Calculations on IrPt (R-3m) with LDA yield a resistivity times mean free path, ρλ (in the basal plane) of 4.336 10⁻¹⁶ Ω m² and a resistivity times mean free path, ρλ (along c) of 3.832 10⁻¹⁶ Ω m².
Calculations on tetragonal LaSc$_2$Al$_3$ (P4/mmm) with PBEsol yield a resistivity times mean free path, ρλ (in the basal plane) of 15.46 10⁻¹⁶ Ω m², a resistivity times mean free path, ρλ (along c) of 38.55 10⁻¹⁶ Ω m² and a Poisson's ratio (Hill average) of 0.264.
With r2SCAN, we obtain for trigonal La$_2$N (P$\bar{3}$m1) a resistivity times mean free path, ρλ (in the basal plane) of 14.12 10⁻¹⁶ Ω m² and a resistivity times mean free path, ρλ (along c) of 27.07 10⁻¹⁶ Ω m².
With PBEsol, we obtain for tetragonal PdCu$_2$ (I4/mmm) a resistivity times mean free path, ρλ (in the basal plane) of 10.45 10⁻¹⁶ Ω m² and a resistivity times mean free path, ρλ (along c) of 8.877 10⁻¹⁶ Ω m².
Calculations on tetragonal Mo$_2$RhNi (P4/mmm) with r2SCAN+rVV10 yield a resistivity times mean free path, ρλ (in the basal plane) of 8.249 10⁻¹⁶ Ω m² and a resistivity times mean free path, ρλ (along c) of 10.02 10⁻¹⁶ Ω m².
Calculations on La2NCl (R-3m) with r2SCAN yield a resistivity times mean free path, ρλ (in the basal plane) of 29.59 10⁻¹⁶ Ω m².